{"compound": "Co3Ge2Se2", "space_group": "R-3m", "method": "DFT-PBEsol", "unit cell volume (hexagonal axes) [Å³]": 299.1, "number of atoms in the cell": 21}
{"compound": "Cu2Pd4ScY", "space_group": "Cmmm", "method": "SevenNet-l3i5 (machine-learned potential)", "unit cell volume (16 atoms) [Å³]": 265.0}